Simulation summary

## Ag4 La5 Sn1 in P4/mmm, no. 123
DFT-r2SCAN results
energy above the convex hull: 57 meV atom⁻¹
atomization energy per atom: 3.81 eV per atom
electronic density of states at the Fermi level N(EF): 0.84 per eV per atom
band-structure Sommerfeld coefficient γ_band: 19.7 mJ/(mol K²)
crystallographic density Dx: 7.29 g/cc
energy of formation including the spin-orbit interaction: -0.371 eV per atom

## Sr5Rh19P12 in P-62m
DFT-r2SCAN results
energy above the convex hull: 14 meV atom⁻¹
atomization energy per atom: 5.21 eV per atom
electronic density of states at the Fermi level N(EF): 0.59 per eV per atom
band-structure Sommerfeld coefficient γ_band: 50.0 mJ/(mol K²)
crystallographic density Dx: 8.24 g/cc

## As1 Ba1 Bi1 Ni1 in P4/nmm, no. 129
r2SCAN+rVV10 results
energy above the convex hull: 83 meV atom⁻¹
atomization energy per atom: 3.88 eV per atom
electronic density of states at the Fermi level N(EF): 0.81 per eV per atom
band-structure Sommerfeld coefficient γ_band: 7.60 mJ/(mol K²)
crystallographic density Dx: 7.48 g/cc
energy of formation including the spin-orbit interaction: -0.699 eV per atom

## Mo1 Nb6 Pt1 in I4/mmm, no. 139
DFT-r2SCAN results
energy above the convex hull: 75 meV atom⁻¹
atomization energy per atom: 6.45 eV per atom
electronic density of states at the Fermi level N(EF): 0.79 per eV per atom
band-structure Sommerfeld coefficient γ_band: 14.80 mJ/(mol K²)
crystallographic density Dx: 10.18 g/cc
energy of formation including the spin-orbit interaction: -0.211 eV per atom

## La6 S5 in C2/m, no. 12
r2SCAN+rVV10 results
energy above the convex hull: 40 meV atom⁻¹
atomization energy per atom: 5.91 eV per atom
electronic density of states at the Fermi level N(EF): 0.57 per eV per atom
band-structure Sommerfeld coefficient γ_band: 14.7 mJ/(mol K²)
crystallographic density Dx: 5.49 g/cc

## Sc2CoPdGa4 in Amm2
DFT-r2SCAN results
energy above the convex hull: 33 meV atom⁻¹
atomization energy per atom: 4.17 eV per atom
electronic density of states at the Fermi level N(EF): 0.47 per eV per atom
band-structure Sommerfeld coefficient γ_band: 8.88 mJ/(mol K²)
crystallographic density Dx: 6.88 g/cc

## Ge1 Li2 S4 Sr1 in I-42m, no. 121
DFT-r2SCAN results
phonon entropy at 50 K: 18.4 J/(mol K)
phonon entropy at 100 K: 64.8 J/(mol K)
phonon entropy at 200 K: 152.8 J/(mol K)
phonon entropy at 298 K: 219.2 J/(mol K)
phonon entropy at 600 K: 349.6 J/(mol K)
phonon entropy at 1000 K: 449.6 J/(mol K)

## Co1 Cu2 Ni3 in P3m1, no. 156, -1.2% strain applied along the [11-20] axis
PBEsol+DMFT results
electronic specific heat coefficient Cel/T: 55.248 mJ/(mol K²)

## B54N46 glass (2.151 g/cm3)
r2SCAN+rVV10 results
remark: a learned potential made the glass
lattice vibrational entropy at 300 K: 0.894 k_B per atom
zero-point vibrational energy: 143 meV atom⁻¹

## Zr2Ni2Sn in P42/mnm
DFT-r2SCAN results
phonon entropy at 50 K: 14.0 J/(mol K)
phonon entropy at 100 K: 55.5 J/(mol K)
phonon entropy at 200 K: 124.5 J/(mol K)
phonon entropy at 298 K: 171.0 J/(mol K)
phonon entropy at 600 K: 256.0 J/(mol K)
phonon entropy at 1000 K: 319.0 J/(mol K)

## Hg3 Mg1 S4 in P-43m, no. 215
DFT-PBEsol results
lowest Γ-point phonon frequency excluding acoustic modes (imaginary reported as negative): 20.62 cm^-1
mean linear expansion coefficient α at 300 K: 2.426 10⁻⁶/K
thermodynamic Grüneisen parameter γth at 300 K: 0.279
heat capacity Cp at 300 K: 184.88 J/(mol K)
S(298.15 K): 314.40 J/(mol K)

## MoV5 in Cmmm
PBEsol+DMFT results
electronic specific heat coefficient Cel/T: 24.576 mJ/(mol K²)

## Rh1 S3 U1 in Pnma, no. 62
DFT-r2SCAN results
energy above the convex hull: 25 meV atom⁻¹
atomization energy per atom: 5.27 eV per atom
electronic density of states at the Fermi level N(EF): 0.43 per eV per atom
band-structure Sommerfeld coefficient γ_band: 5.05 mJ/(mol K²)
crystallographic density Dx: 7.77 g/cc
energy of formation including the spin-orbit interaction: -1.308 eV per atom

## La3Ag8Al3 in C2/m
DFT-r2SCAN results
energy above the convex hull: 30 meV atom⁻¹
atomization energy per atom: 3.56 eV per atom
electronic density of states at the Fermi level N(EF): 0.59 per eV per atom
band-structure Sommerfeld coefficient γ_band: 19.3 mJ/(mol K²)
crystallographic density Dx: 7.49 g/cc

## Al4 Co8 Nb3 Ta1 in Pm-3m, no. 221
PBEsol+DMFT results
electronic specific heat coefficient Cel/T: 92.88 mJ/(mol K²)

## Ba1 Co1 Cu1 O5 Y1 in P4mm, no. 99
r2SCAN+U results
phonon entropy at 50 K: 13.5 J/(mol K)
phonon entropy at 100 K: 52.2 J/(mol K)
phonon entropy at 200 K: 135.9 J/(mol K)
phonon entropy at 298 K: 204.3 J/(mol K)
phonon entropy at 600 K: 345.6 J/(mol K)
phonon entropy at 1000 K: 456.3 J/(mol K)

## O4 Si1 Sn2 in P2/c, no. 13
PET-MAD, harmonic, at constant volume, on a structure that the potential relaxed and DFT didn't results
constant-volume heat capacity CV at 298 K (MLIP, harmonic approximation): 132.3 J/(mol K)

## zircon-type holmium chromate(V) (HoCrO4)
r2SCAN+U, quasi-harmonic to first order, at constant pressure, with the electrons' part, if any results
Cp(300 K) from r2SCAN+U: 113.4 J/(mol K)

## tetragonal perovskite SnTiO3
DFT-PBEsol results
mean linear expansion coefficient α at 300 K: 8.760 10⁻⁶/K
thermodynamic Grüneisen parameter γth at 300 K: 0.564
heat capacity Cp at 300 K: 101.35 J/(mol K)
S(298.15 K): 120.65 J/(mol K)

## FeCd2 in Cmcm, on the lattice of FeZn2
PBEsol+DMFT results
electronic specific heat coefficient Cel/T: 43.29 mJ/(mol K²)

## Bi2CuPtO6 in P21/c
DFT-r2SCAN results
phonon entropy at 50 K: 27 J/(mol K)
phonon entropy at 100 K: 75 J/(mol K)
phonon entropy at 200 K: 165 J/(mol K)
phonon entropy at 298 K: 239 J/(mol K)
phonon entropy at 600 K: 394 J/(mol K)
phonon entropy at 1000 K: 517 J/(mol K)

## Fe1 Zn1 Zr6 in I4/mmm, no. 139
DFT-r2SCAN results
energy above the convex hull: 66 meV atom⁻¹
atomization energy per atom: 5.09 eV per atom
electronic density of states at the Fermi level N(EF): 0.76 per eV per atom
band-structure Sommerfeld coefficient γ_band: 14.40 mJ/(mol K²)
crystallographic density Dx: 6.79 g/cc

## TiRu2PtAl2 in Cmmm
PBEsol+DMFT results
electronic specific heat coefficient Cel/T: 1.794 mJ/(mol K²)

## In2AsSb in R-3m
PET-OMAD-S (machine-learned potential) results
lowest Γ-point phonon frequency excluding acoustic modes (imaginary reported as negative): 69.45 cm^-1
mean linear expansion coefficient α at 300 K: 22.87 10⁻⁶/K
thermodynamic Grüneisen parameter γth at 300 K: 2.415
heat capacity Cp at 300 K: 102.84 J/(mol K)
S(298.15 K): 193.28 J/(mol K)